orthorhombic BaCuIn₂ (Cmcm), V_In×, In-rich conditions | r2SCAN | formation energy: 1.5 eV
rhombohedral Ca₃MgC₄N₈ (R3̄m) | r2SCAN | mean lattice thermal conductivity at 300 K: 8.830 W/(m K) | lattice thermal conductivity across the c axis at 300 K: 8.561 W/(m K) | lattice thermal conductivity along the c axis at 300 K: 9.369 W/(m K) | mean lattice thermal conductivity at 300 K with a single isotope of each element: 8.902 W/(m K)
monoclinic Ga₂Al₃P₅ (Cm), -1.5% [100] uniaxial strain | r2SCAN | volume: 20 Å³ per atom
triclinic CrB₆H₁₆ (P1̄) | r2SCAN+rVV10 | effective density of valence states at 300 K: 5.3e+20 per cm³ | distance to the next valence band of its spin: 1.06 eV | distance to the valence top of the other spin: 2.36 eV
Ti2Pt3Ga (P2/m) | r2SCAN | magnetic moment: 0.0 μB per atom
tetragonal U₂Fe₂Ga (P4/mbm) | PET-OMat-S (machine-learned potential) | formation energy: -0.2 eV per atom
gamma-Bi₂MoO₆, V_Mo×, Mo-rich conditions | r2SCAN | unrelaxed formation energy: 17.55 eV | change of net moment: 0.0 μB
Fe2Ni5Al (P4/mmm) | r2SCAN | magnetic moment: 1.0 μB per atom
tetragonal Ba₂MgAu₃Al₄ (P4̄m2) | r2SCAN | field gradient Vzz (Ba): 5.08 ×10²¹ V/m² | field gradient's asymmetry (Ba): 0.01 | quadrupole coupling size (Ba): 29.0 MHz | highest NQR line (Ba): 14.5 MHz | field gradient Vzz (Mg): -0.76 ×10²¹ V/m² | field gradient's asymmetry (Mg): 0.00
hexagonal Mn₃As (P6₃22) | WC (remark: not the ground state) | density of states within about 0.2 eV of the Fermi level: 0.781 states/eV per atom | spin polarisation near the Fermi level: 29.22 % | largest spin moment on one atom: 2.058 μB
B1 yttrium(III) nitride, positive charge carriers (holes) | PBEsol on HSE06 bands + SOC | drift mobility at 300 K: 190 cm²/(V s) | weighted mobility at 300 K: 160 cm²/(V s) | diffusion coefficient at 300 K: 4.9 cm²/s | momentum relaxation time at 300 K: 62 fs | acoustic branches share of resistance to nearest 5 percent: 5 | conductivity mass at 300 K: 0.58 m_e
rhombohedral Ti₅N₃H₂ (R3̄m) | r2SCAN | plasma frequency: 2.84 eV | rms Fermi velocity: 2.44 ×10⁵ m/s | resistivity times mean free path: 16.2 ×10⁻¹⁶ Ω m² | lowest plasma frequency: 2.69 eV | highest plasma frequency: 2.91 eV | resistivity times mean free path along best axis: 14.9 ×10⁻¹⁶ Ω m²
SrBiFeO4 (P21/m) | r2SCAN+U | mean spins with what they induce (Fe): 5 μB
cubic HfFe₄Au (F4̄3m) | HSE06 | magnetic moment: 1.7 μB per atom
hexagonal Ti₄InC₃ (P6₃/mmc) | r2SCAN | formation energy: -0.9 eV per atom
MnMoSe4 (P-6m2) | r2SCAN+rVV10 | bulk modulus: 42 GPa
trigonal CaLaPt₂Si₂ (P3̄m1) | r2SCAN | electrons per atom (filled shells, Si 3p): 3.1 | band centre from the Fermi level (filled shells, Si 3p): -2.95 eV
Ag2ZnBr4 (I-4) | PBEsol | hole mass (harmonic mean over directions): 0.995 m_e | shear modulus (Hill average): 5.87 GPa | Young's modulus (Hill average): 15.68 GPa | elastic constant C11: 23.54 GPa | elastic constant C12: 17.72 GPa
monoclinic NiAu₂GaO₆ (C2/c) | r2SCAN+U | elastic constant (C11): 354 GPa | elastic constant (C12): 126 GPa | elastic constant (C13): 140 GPa | elastic constant (C22): 341 GPa | elastic constant (C23): 63.6 GPa | elastic constant (C33): 190 GPa
Ba3SrSi2O8 (P-3m1), holes | r2SCAN + SOC | Seebeck coefficient at 300 K (doping 1e+18 per cm³): 746 μV/K | Seebeck coefficient at 300 K (doping 1e+19 per cm³): 547 μV/K | Seebeck coefficient at 300 K (doping 1e+20 per cm³): 351 μV/K | Seebeck coefficient at 300 K (doping 1e+21 per cm³): 165 μV/K
triclinic C₅H₁₄AsF₃O₂P₂ (P1̄) | r2SCAN+rVV10 shifted to the HSE06 gap | refractive index at long wavelengths: 1.63 | electronic permittivity: 2.66 | refractive index at 589 nm: 1.65 | birefringence at long wavelengths: 0.037 | birefringence at 589 nm: 0.040 | Abbe number: 53
K4H2ClBr (P2/m) | HSE06+BSE | binding energy of the lowest direct exciton: 1.091 eV | energy of the lowest bright exciton: 3.623 eV | refractive index at 589 nm with excitons: 1.877
Mg5Cu4 (C2/m) | r2SCAN | permittivity at 633 nm (ε1): -15 | permittivity at 633 nm (ε2): 22
monoclinic HfVS₄ (C2/m) | LDA (remark: doubtful: it includes the strain energy of another functional's geometry) | formation energy: -1.3 eV per atom